First-principles data

We ran r2SCAN on NbSbTe (space group P4/nmm) and found that its E_form is 0.0 eV/atom.
We ran r2SCAN on CeUN2H (space group P4/nmm) and found that its E_form is -1.4 eV/atom.
When CsInBiH (space group P3m1) is calculated with r2SCAN, the E_form is -0.4 eV/atom.
We ran MS2 on TiPtGeSi (space group Pmn21) (remark: doubtful: it includes the strain energy of another functional's geometry) and found that its E_form is -0.4 eV/atom.
When K2Pb2Te3 (space group C2/c) is calculated with r2SCAN+rVV10, the E_form is -0.8 eV/atom.
We ran r2SCAN+D3(BJ) on Sb4ScBi3Se6Te6 (space group Pm) and found that its E_form is -0.5 eV/atom.
We ran r2SCAN+D3 on baghdadite (Ca3ZrSi2O9) and found that its E_form is -3.4 eV/atom.
When SbO2 (space group P1) (spin-paired calculation) is calculated with r2SCAN, the E_form is -1.4 eV/atom. In the lab, Sb2O4 (cervantite, Pna21) shows a formation enthalpy of -907.5 kJ/mol (298.15 K).
When ordered CuAl0.5In0.5O2 (space group R-3m) is calculated with SevenNet-l3i5 (machine-learned potential), the E_form is -1.5 eV/atom.
When TlBi2FeO6 (space group P21/c) is calculated with r2SCAN+U, the E_form is -1.3 eV/atom.
When IrCu6 (space group R-3m) is calculated with r2SCAN, the E_form is 0.1 eV/atom.
We ran PBEsol on Pb7Se4Te3 (space group R3m) and found that its E_form is -0.5 eV/atom.
When LiHg2TlTe4 (space group Ama2) is calculated with PBEsol, the E_form is -0.3 eV/atom.
When Ta3VW (space group C2/m) is calculated with r2SCAN, the E_form is 0.0 eV/atom.
We ran r2SCAN on LaIrPtGa2 (space group P4/nmm) and found that its E_form is -1.0 eV/atom.
We ran r2SCAN on LiSc2(SH)S3 (space group Pm) and found that its E_form is -1.7 eV/atom.